Compound  Symmetry  Method  Result
Y<sub>2</sub>ScAlO<sub>6</sub>  P2<sub>1</sub>/c, #14  r²SCAN  volume of the conventional unit cell 224.1 Å³; number of formula units Z 2
Cd<sub>4</sub>SSe<sub>2</sub>Te  R3m, #160  HSE  conventional cell volume (hexagonal axes, 24 atoms) 564.1 Å³; volume per atom 23.50 Å³
In5GaAs2P4  P1  PET-OMat-S (machine-learned potential)  cell volume V (12 atoms) 317.1 Å³; volume per atom 26.43 Å³
Li<sub>2</sub>ZnSiS<sub>4</sub>  I-4, #82  r²SCAN  unit cell volume (16 atoms) 309.8 Å³
Ca<sub>6</sub>Sn<sub>2</sub>NF  Fm-3m, #225  LDA  unit cell volume 872.9 Å³; number of formula units Z 4
HfZr<sub>3</sub>Si<sub>2</sub>Ge<sub>2</sub>  Pm, #6  PET-MAD-S 1.6 (machine-learned potential)  cell volume 144.3 Å³; number of formula units Z 1
TmCuAs<sub>2</sub>  I4/mmm, #139  r²SCAN  unit cell volume (Z = 4) 289.8 Å³; volume per atom 18.11 Å³
NiAuSn<sub>2</sub>  P-3m1, #164  MACE-MPA-0 (machine-learned potential)  cell volume 81.51 Å³; number of atoms in the cell 4
ZnPdF<sub>6</sub>  R-3, #148  r2SCAN+rVV10  unit cell volume (hexagonal axes) 280.3 Å³; number of formula units Z 3
Cd2Be2STe3  P3m1  LDA+U  unit cell volume (8 atoms) 200.3 Å³
Ca<sub>3</sub>Mg<sub>2</sub>Al  P4/mmm, #123  mBEEF  conventional cell volume 177.7 Å³; number of atoms in the cell 6
InGaAsSb  Pmm2, #25  PBE+D3  unit cell volume 117.5 Å³; number of formula units Z 1
LiSn<sub>2</sub>As<sub>2</sub>  R-3m, #166  vdW-DF2  unit-cell volume (hexagonal axes, 15 atoms) 413.4 Å³
BaAu<sub>4</sub>Ga<sub>2</sub>Al  R-3m, #166  r²SCAN  unit-cell volume (hexagonal axes) 508.6 Å³; number of atoms in the cell 24; volume per atom 21.19 Å³
CoPt<sub>2</sub>Ni  R-3m, #166  EAM (force field)  volume of the conventional unit cell (hexagonal axes) 153.4 Å³; number of formula units Z 3; volume per atom 12.79 Å³
SnSi<sub>3</sub>  Cm, #8  r²SCAN  conventional cell volume 188.2 Å³; number of atoms in the cell 8
1T-germanium ditelluride  -  r2SCAN+rVV10  unit-cell volume 85.17 Å³; number of atoms in the cell 3
MgLu<sub>2</sub>O<sub>4</sub>  I4/mmm, #139  MACE-MPA-0+D3(BJ) (machine-learned potential)  cell volume V (14 atoms) 157.4 Å³
Ni2N  P4/mmm  r²SCAN  conventional cell volume (Z = 1) 27.99 Å³; volume per atom 9.330 Å³
ScNbB<sub>3</sub>  Cmcm, #63  r²SCAN  unit cell volume (Z = 4) 210.4 Å³
Rh<sub>18</sub>Zn<sub>10</sub>SiB<sub>8</sub>  P4/mbm, #127  r²SCAN  unit-cell volume 891.0 Å³; number of atoms in the cell 74; volume per atom 12.04 Å³
La<sub>6</sub>CuAuGa<sub>4</sub>  I4/mmm, #139  SOGGA  cell volume 596.1 Å³; number of atoms in the cell 24; volume per atom 24.84 Å³
Ba<sub>6</sub>Ti<sub>3</sub>Te<sub>2</sub>O<sub>18</sub>  Immm, #71  r²SCAN  cell volume 811.4 Å³; number of atoms in the cell 58; volume per atom 13.99 Å³
CsMnVCl6  P312  MACE-MPA-0 (machine-learned potential)  unit-cell volume (Z = 1) 292.3 Å³; volume per atom 32.47 Å³